## RhTeI in P-3m1
vdW-DF-cx results
total magnetic moment: 0.00 μB per formula unit

## Cs2NaGdH4F2 in Imm2
r²SCAN+rVV10 results
remark: the magnetic order is undecided
total magnetic moment: 7.0 μB per formula unit

## NpPtSb in F-43m
DFT-r2SCAN results
total magnetic moment: 0.00 μB per formula unit

## Hg2ZrOF6 in Fd-3m
DFT-r2SCAN results
total magnetic moment: 0.00 μB per formula unit

## Fe2Co4InAl in R-3m
DFT-PBEsol results
remark: another spin order may be lower
total magnetic moment: 10.01 μB per formula unit

## CoPd3 in P6_3/mmc
DFT-PBEsol results
total magnetic moment: 3.12 μB per formula unit

## Co13Sn3 in Pm-3m
DFT-r2SCAN results
remark: another spin order may be lower
total magnetic moment: 21.69 μB per formula unit

## Bi2W4SeS7Cl6 in P3
DFT-r2SCAN results
total magnetic moment: 0.00 μB per formula unit

## schiavinatoite (NbBO4)
DFT-HSE06 results
total magnetic moment: 0.00 μB per formula unit

## RbCuSe in Pnma
r²SCAN+rVV10 results
total magnetic moment: 0.00 μB per formula unit

## Al2Te2Se in Imm2
r²SCAN+rVV10 results
total magnetic moment: 0.00 μB per formula unit

## InSnSe2 in R3m
vdW-DF-cx results
total magnetic moment: 0.00 μB per formula unit

## PtGeF6 in R-3
DFT-r2SCAN results
total magnetic moment: 0.00 μB per formula unit

## BaLa3SbTe3 in P4/mmm
DFT-r2SCAN results
total magnetic moment: 0.00 μB per formula unit

## Cs2HgRu(CN)6 in Fm-3m
DFT-r2SCAN results
total magnetic moment: 0.00 μB per formula unit

## RhCo3Ni2Pt6 in I4/mmm
DFT-PBEsol results
remark: another spin order may be lower
total magnetic moment: 8.97 μB per formula unit

## Ti4Be4Al in Immm
DFT-r2SCAN results
total magnetic moment: 1.36 μB per formula unit

## Pd3Tl2Se2 in R-3m
DFT-r2SCAN results
total magnetic moment: 0.00 μB per formula unit

## HgCdTe2 in Cmmm
r²SCAN+rVV10 results
total magnetic moment: 0.00 μB per formula unit

## MoTc2Si in P4_2/n
DFT-r2SCAN results
total magnetic moment: 0.00 μB per formula unit

## Nb2VN5 in Cmcm
DFT-r2SCAN results
total magnetic moment: 0.00 μB per formula unit

## CdMnTe2 in Pm
DFT-r2SCAN results
total magnetic moment: 0.00 μB per formula unit

## MnS2 in Fd-3m
TPSS results
total magnetic moment: 2.91 μB per formula unit

## CaY2IrO6 in P2_1/c
DFT-r2SCAN results
total magnetic moment: 0.00 μB per formula unit

## KAu2 in P6/mmm
r²SCAN+rVV10 results
total magnetic moment: 0.00 μB per formula unit

## Cu3NiO4 in Fmmm
DFT-r2SCAN results
remark: another spin order may be lower
total magnetic moment: 2.78 μB per formula unit

## alpha-Sr2CrO4
DFT-PBEsol results
remark: other calculations of this phase find no net moment
total magnetic moment: 1.98 μB per formula unit

## K2VCl3F in Immm
PBEsol+SOC results
remark: not the ground state
total magnetic moment: 3.00 μB per formula unit

## KNaRhF6 in P312
DFT-r2SCAN results
total magnetic moment: 0.00 μB per formula unit

## CoPS3 in C2/m
rVV10 results
remark: in its own antiferromagnetic order
total magnetic moment: 0.00 μB per formula unit

## K3VO4 in Pnma
r²SCAN+rVV10 results
total magnetic moment: 0.00 μB per formula unit

## CoO2 in Pnnm
r²SCAN+U+rVV10 results
total magnetic moment: 1.00 μB per formula unit